Simulation summary

Crystal  Symmetry  Functional  Result
SrAg8Al4 intermetallic  I4/mmm  DFT (r2SCAN)  Ag 4d orbital occupancy per atom 9.8; barycentre of the filled part of the Ag 4d band referenced to the Fermi energy -5.29 eV; Al 3p orbital occupancy per atom 2.8; barycentre of the filled part of the Al 3p band referenced to the Fermi energy -3.33 eV
Sc3Zn3Al2 intermetallic  Cmcm  DFT (r2SCAN)  Sc 3d orbital occupancy per atom 2.0; barycentre of the filled part of the Sc 3d band referenced to the Fermi energy -1.40 eV; Zn 3d orbital occupancy per atom 9.9; barycentre of the filled part of the Zn 3d band referenced to the Fermi energy -7.44 eV; Al 3p orbital occupancy per atom 3.1; barycentre of the filled part of the Al 3p band referenced to the Fermi energy -2.67 eV
FeCo2Ni intermetallic  P4/mmm  DFT (r2SCAN)  Fe 3d orbital occupancy per atom 6.7; barycentre of the filled part of the Fe 3d band referenced to the Fermi energy -3.16 eV; Co 3d orbital occupancy per atom 7.8; barycentre of the filled part of the Co 3d band referenced to the Fermi energy -2.72 eV; Ni 3d orbital occupancy per atom 8.8; barycentre of the filled part of the Ni 3d band referenced to the Fermi energy -2.26 eV
Y2CuZn  P4/mmm  DFT (r2SCAN)  Y 4d orbital occupancy per atom 2.4; barycentre of the filled part of the Y 4d band referenced to the Fermi energy -1.89 eV; Cu 3d orbital occupancy per atom 9.7; barycentre of the filled part of the Cu 3d band referenced to the Fermi energy -3.09 eV; Zn 3d orbital occupancy per atom 9.9; barycentre of the filled part of the Zn 3d band referenced to the Fermi energy -7.32 eV
cristobalite-like GeSe2  I-42d  r2SCAN+rVV10  Ge 4s orbital occupancy per atom 1.3; centre of gravity of the occupied Ge 4s states with respect to the top of the valence band -9.53 eV; Ge 4p orbital occupancy per atom 2.3; Se 4p orbital occupancy per atom 4.3; centre of gravity of the occupied Se 4p states with respect to the top of the valence band -2.29 eV
C10H15N3O2  P2/c  r2SCAN+rVV10  C 2p orbital occupancy per atom 2.8; centre of gravity of the occupied C 2p states with respect to the top of the valence band -5.64 eV; H 1s orbital occupancy per atom 0.6; centre of gravity of the occupied H 1s states with respect to the top of the valence band -5.98 eV; O 2p orbital occupancy per atom 4.4; centre of gravity of the occupied O 2p states with respect to the top of the valence band -4.30 eV
EuCo2Ga8 intermetallic  Pbam  DFT (r2SCAN)  Eu 5d orbital occupancy per atom 2.0; barycentre of the filled part of the Eu 5d band referenced to the Fermi energy -3.69 eV; Eu 4f orbital occupancy per atom 6.8; barycentre of the filled part of the Eu 4f band referenced to the Fermi energy -0.52 eV; Co 3d orbital occupancy per atom 8.0; barycentre of the filled part of the Co 3d band referenced to the Fermi energy -1.95 eV
Ba1 Ge1 O8 V2  P-3  DFT (r2SCAN)  V 3d orbital occupancy per atom 3.0; centre of gravity of the occupied V 3d states with respect to the top of the valence band -2.87 eV; O 2p orbital occupancy per atom 4.9; centre of gravity of the occupied O 2p states with respect to the top of the valence band -1.97 eV
YPtCrO6  P-31c  DFT (r2SCAN)  Y 4d orbital occupancy per atom 1.0; barycentre of the filled part of the Y 4d band referenced to the Fermi energy -3.99 eV; Pt 5d orbital occupancy per atom 7.4; barycentre of the filled part of the Pt 5d band referenced to the Fermi energy -4.34 eV; Cr 3d orbital occupancy per atom 3.9; barycentre of the filled part of the Cr 3d band referenced to the Fermi energy -3.64 eV
Sc5Ru4In intermetallic  P4/mmm  DFT (r2SCAN)  Sc 3d orbital occupancy per atom 1.8; barycentre of the filled part of the Sc 3d band referenced to the Fermi energy -1.81 eV; Ru 4d orbital occupancy per atom 7.6; barycentre of the filled part of the Ru 4d band referenced to the Fermi energy -1.75 eV; In 5s orbital occupancy per atom 1.2; barycentre of the filled part of the In 5s band referenced to the Fermi energy -5.72 eV
SrMgZn intermetallic  P21/c  DFT (r2SCAN)  Zn 3d orbital occupancy per atom 10; barycentre of the filled part of the Zn 3d band referenced to the Fermi energy -7.32 eV
C16H19OP  Pc  r2SCAN+rVV10  C 2p orbital occupancy per atom 3.0; centre of gravity of the occupied C 2p states with respect to the top of the valence band -3.67 eV; H 1s orbital occupancy per atom 0.7; centre of gravity of the occupied H 1s states with respect to the top of the valence band -4.47 eV; P 3p orbital occupancy per atom 1.8; centre of gravity of the occupied P 3p states with respect to the top of the valence band -4.40 eV